Calculated properties

Compound, Space group, Theory, g(E_F) [per eV per atom]
Pd2Si, P-62m, r2SCAN, 0.19
ScCoIrGa, F-43m, r2SCAN, 0.28
TiCu5Sn2, P4/mmm, r2SCAN, 0.32
K7N12Cl, R-3, r2SCAN, 0.40
Nb2IrB2, P4/mbm, r2SCAN, 0.66
Y3MgNi14, R3m, r2SCAN, 0.79
Rh2Pd13, P-1, r2SCAN, 0.98
AgMgCr4Se8, F-43m, r2SCAN, 0.40
Cu2Ag7, C2/m, r2SCAN, 0.26
Sc5BiSb4, Immm, r2SCAN+rVV10, 0.15
MgNiSn, F-43m, r2SCAN, 0.50
Y6P2NS3, C2/m, r2SCAN, 0.30
Ca2Ag2Sn3, Cmcm, r2SCAN, 0.35
Sb2Se, P2/m, r2SCAN+rVV10, 0.36
Np2O2Br5, C2/m, r2SCAN+U, 0.19
Sc4S, R-3m, r2SCAN, 0.71
BaAu4Ga2Al, R-3m, r2SCAN, 0.28
TiNbMn2, Fm-3m, r2SCAN, 0.48
Sc2Ge, P4/nmm, r2SCAN, 0.55
YSc2Te4, C2/m, r2SCAN+rVV10, 0.51
VCrNiPt, Pmmm, r2SCAN, 0.74
LaAu10Al2, Fmmm, r2SCAN, 0.35
Sc4ZrAl, Cmmm, r2SCAN, 1.06
Mo2Co6P3, Pmmn, r2SCAN, 0.70